With r2SCAN+U, we obtain for Ac4CuO7 (#12) a per-atom electron population of the occupied Cu(3d) states of 9.3, a mean energy of the filled copper 3d states measured from the valence band edge of -3.74 eV, a per-atom electron population of the occupied Ac(6d) states of 1.1, a mean energy of the filled actinium 6d states measured from the valence band edge of -2.21 eV, a per-atom electron population of the occupied Ac(5f) states of 0.4 and a mean energy of the filled actinium 5f states measured from the valence band edge of -1.64 eV. Calculations on La2Cu2O5 (Pbam) with r2SCAN yield a per-atom electron population of the occupied O(2p) states of 4.9 and a mean energy of the filled oxygen 2p states measured from the valence band edge of -3.32 eV. With r2SCAN, we obtain for LaY3In4 (Pmma) a per-atom electron population of the occupied La(5d) states of 2.4, a band center ε_5d − E_F of occupied La states of -1.90 eV, a per-atom electron population of the occupied La(4f) states of 0.1, a band center ε_4f − E_F of occupied La states of -1.15 eV, a per-atom electron population of the occupied Y(4d) states of 2.0 and a band center ε_4d − E_F of occupied Y states of -1.88 eV. Calculations on CsAg2RuBr8 (P-1) with r2SCAN+rVV10 yield a per-atom electron population of the occupied Br(4p) states of 5.3 and a band center ε_4p − E_F of occupied Br states of -2.36 eV.